First-principles data

Within DFT (r2SCAN), ScHfCu₂ (No. 123) is found to have a cell volume of 67.77 Å³, a number of atoms in the cell of 4 and a volume per atom of 16.94 Å³.
Within DFT (PBEsol), CrNiSb (P-62m) is found to have a unit cell volume of 139.4 Å³ and a number of formula units Z of 3.